Calculated properties

formula	symmetry	case	method	remark	result
Rb4CeY3Te8	R-3m, No. 166	-	r2SCAN+rVV10	-	field gradient Vzz (Y) 0.54 ×10²¹ V/m²; field gradient's asymmetry (Y) 0.68
SrIn6Sn2	P4/mmm	-	DFT (r2SCAN)	-	states at the Fermi level 0.41 per eV per atom
Se2S	C2, No. 5	-	r2SCAN+rVV10	-	mean on site force constant (Se) 115 N/m; mean on site force constant (S) 120 N/m
BaZnP2O7	P-1	neutral Ba vacancy, Ba-rich	DFT (r2SCAN)	-	unrelaxed formation energy 12.60 eV; change of net moment 2 μB
F-43m InP(110) on P-4m2 AlGaAs2(112) [zincblende (110)], fit 2	-	-	r2SCAN+rVV10 with dielectric-dependent hybrid r2SCAN band edges	not checked against measurements	valence offset (film less substrate) -0.11 eV; conduction offset (film less substrate) -0.43 eV
BaNi3	R-3m, No. 166	-	hybrid DFT (HSE06)	-	lowest optical phonon at the zone centre (negative if imaginary) -170.7 cm⁻¹
NiMn2Se4	C2/m, No. 12	-	DFT (r2SCAN)	-	formation energy -0.6 eV/atom
CeOs4P12	Im-3, No. 204	-	DFT (r2SCAN)	-	mean on site force constant (Ce) 75 N/m; mean on site force constant (Os) 363 N/m; mean on site force constant (P) 229 N/m
Ti2W3	R-3m, No. 166	-	DFT (r2SCAN)	-	sizes of spin moments (with spin-orbit coupling, Ti) 0.16 μB; net spin moment (with spin-orbit coupling) 0.41 μB per formula unit
Ni6Zn2N	Fm-3m, No. 225	-	DFT (PBEsol)	without LO-TO splitting	highest zone-center phonon 636 cm-1
Mg5Rh2Pt	Pbam, No. 55	-	DFT (r2SCAN)	-	formation energy -0.5 eV/atom
ordered Mg0.25Cd0.5Zn0.25Te	I-4, No. 82	Te-site F	r2SCAN+rVV10 with HSE06 band edges	-	zero phonon line (electron capture at charge 0) 1.23 eV; mean phonon energy (electron capture at charge 0) 11 meV; classical barrier to nonradiative capture (electron capture at charge 0) 0.01 eV
Ti8CuAg3	P4/mmm, No. 123	-	DFT (r2SCAN)	-	plasma energy (a) 3.3 eV; plasma energy (c) 2.4 eV
rubidium tetracyanoborate	I4_1/a, No. 88	-	DFT (r2SCAN)	-	electrons per atom (filled shells, N 2p) 3.5; band centre from the valence band top (filled shells, N 2p) -0.85 eV
La2TiS5	Pnma, No. 62	T/K = 600	DFT (r2SCAN)	-	frequency below which heat is carried in 100 nm grains (50%) 56 cm-1; frequency below which heat is carried in 100 nm grains (90%) 146 cm-1
PtTiO4	I4_1md, No. 109	T/K = 300	DFT (r2SCAN)	-	lattice thermal conductivity (a) 14 W/(m K); lattice thermal conductivity (b) 14 W/(m K); lattice thermal conductivity (c) 16 W/(m K)
Hf2PTe	P6_3/mmc, No. 194	-	DFT (r2SCAN)	-	interband ε2 (3 eV) 9.6; interband ε2 (5 eV) 13
LiSrP3O9	P-1	-	r2SCAN shifted to the HSE06 gap	-	onset of direct absorption at 1 per μm 8.40 eV; calculated onset above band gap 0.76 eV; onset of direct absorption at 10 per μm 9.43 eV; direct absorption at 589 nm 0.00 per μm; efficiency of an ideal solar cell 0.5 μm thick by direct absorption 0.0 %
TiFeCoGe	F-43m	on the lattice of CrFeCoGe	DFT (PBEsol)	-	density of states within about 0.2 eV of the Fermi level 0.511 states/eV per atom; mean Fermi velocity 2.140 10⁵ m/s; spin polarisation near the Fermi level 94.42 %; shear modulus (Hill average) 96.29 GPa; Young's modulus (Hill average) 259.2 GPa; elastic constant C11 351.6 GPa
magnesium pyrovanadate	P-1, No. 2	Mg self-interstitial	r2SCAN with HSE06 band edges	further charges may be stable	transition level above valence band (+2/+1) 2.72 eV; transition level below conduction band (+2/+1) 1.60 eV; transition level above valence band (+1/0) 3.45 eV; transition level below conduction band (+1/0) 0.87 eV
Al2SiS	I-42d, No. 122	-	HSE06 + spin-orbit coupling	-	undoped conductivity over relaxation time (a, 900 K) 0.00025 ×10¹⁸ per Ω m s; undoped conductivity over relaxation time (c, 900 K) 0.00028 ×10¹⁸ per Ω m s
Ba4Ta2O9(0001) [P6_3/m] covered by MgCl2(0001) [P-3m1]	-	-	r2SCAN+rVV10	-	work of separation 0.167 J/m²; shortest distance across 3.38 Å; interface dipole 0.133 eV
Ti2Pd3	C2/m, No. 12	-	DFT (r2SCAN)	-	mean Bader basin volume (Ti) 10.3 Å³; mean Bader basin volume (Pd) 18.6 Å³
AlGaAs2(001) [P-4m2] [zincblende (100)] covered by NbPd3(001) [I4/mmm]	-	-	r2SCAN+rVV10	this method failed a lab check: work of separation	work of separation 2.67 J/m²